Computed values

r2SCAN+rVV10 run on Sc4C2F3 (P-3m1) finished: NN Sc–F separation = 2.20 Å, NN Sc–C separation = 2.21 Å